DFT results

NaCuCo2F8 [Cmmm] | r2SCAN+U | calculated energy band gap 0.00 eV
Cu₂SiO₃ (110) [Cmc2₁], slab thickness = 4.7 Å | HSE06 | calculated energy band gap 2.88 eV
Cs₂Se₂S [Cmc2₁] | HSE06 | calculated energy band gap 1.93 eV
Pr₆Ti₂O₆S₇ [P2₁/m] | HSE06 (remark: 4f levels left out) | calculated energy band gap 2.02 eV
AgAu₂Zn₈ [Immm] | r2SCAN | calculated energy band gap 0.00 eV
Ra₃Sb₂O₈ [R3̄m] | DD-r2SCANH with spin-orbit coupling | calculated energy band gap 5.68 eV
Sr2Ti2As2OF2 [I4/mmm] | HSE06 | calculated energy band gap 0.52 eV
AgTe₂ [Pa3̄] | HSE06 | calculated energy band gap 0.00 eV